| Compound | Symmetry | System | Method | Remark | Result |
|---|---|---|---|---|---|
| verneite (Na₂Ca₃Al₂F₁₄) | - | - | DFT (r2SCAN) | signs depend on the cell's orientation | second-harmonic generation coefficient d14 0.04 pm/V |
| Ag2GaTe3 | Cc | (13-3) surface | r2SCAN+rVV10 | - | E_surf 0.4 J m⁻² |
| B8 BaO | - | - | optB88-vdW | doubtful: the result may have an error that comes from the set-up or the analysis | lowest optical phonon frequency at Γ (imaginary shown as negative) 49.96 cm-1 |
| Ba-Mg-Au compound Ba₂MgAu₇ | P4̄m2, No. 115 | - | DFT (r2SCAN) | - | interband ε_2 averaged over 800–2500 nm 31 |
| ScMg2Rh | I4/mmm | - | DFT (r2SCAN) | - | DOS at E_F 0.37 per eV per atom |
| Ag₂SnGeS₄ | Pmn2₁, No. 31 | - | DFT (r2SCAN) | - | dE_g/dP 37.7 meV/GPa; computed hydrostatic deformation potential of the gap (dE_g/dlnV) -1.56 eV; computed derivative of the smallest direct gap with respect to ln V 0.02 eV; inverse volume compressibility 41.4 GPa |
| In2PSb | P-4m2 | at 3 GPa | optB88-vdW | - | computed E_g 0.0 eV |
| Ti₂ON | P4/mmm, No. 123 | - | DFT (r2SCAN) | - | relative change in cell parameter a (%) for a relative volume change of 1% 0.33; linear strain along c (%) per 1% increase in volume 0.35 |
| MgCo₄P₁₂O₃₆ | P1, No. 1 | - | hybrid DFT (HSE06) | - | maximum absolute local magnetic moment on Co (atomic-sphere integration) 3.21 μ_B |
| silver gold antimonide (Ag₂Au₅Sb) | Cmmm, No. 65 | - | DFT (r2SCAN) | - | free-carrier plasma energy without interband screening 5.51 eV; lowest of the three principal unscreened plasma energies 5.36 eV; plasmonic quality factor −ε_1/ε_2 at 633 nm 1.2; opaque-surface solar absorptance α_sol 26 %; visible transmittance T_vis at a film thickness of 10 nm 31 %; width of the hyperbolic region 0.00 eV |
| sodium titanium vanadium fluoride (NaTiVF₆) | C2/c, No. 15 | - | r2SCAN+U | - | magnetic polarization J 0.20 T |
| zirconium phosphide (ZrP₂) | P4/nmm, No. 129 | - | DFT (r2SCAN) | - | colour parameter L* 79; a* coordinate in CIELAB color space -5; colour coordinate b* 4; C*_ab 6 |
| V2IBr5 | P1 | - | r2SCAN+U+rVV10 | - | ΔE_hull 41 meV/atom; ρ_calc 4.38 g/cc; formation energy with SOC -0.931 eV/atom |
| magnesium mercury tin phosphide (MgHgSn₂P₄) | I4̄, No. 82 | -1.6% uniaxial strain along [001] | hybrid DFT (HSE06) | - | lowest optical phonon frequency at Γ (imaginary shown as negative) 55.73 cm-1 |
| barium magnesium silicide (Ba₆MgSi₂) | Immm, No. 71 | - | DFT (r2SCAN) | - | highest spin moment in any atom-centred sphere 0.15 μ_B |
| Mg3Ni4In2 | P-3m1 | - | DFT (r2SCAN) | - | DOS at E_F 0.53 per eV per atom |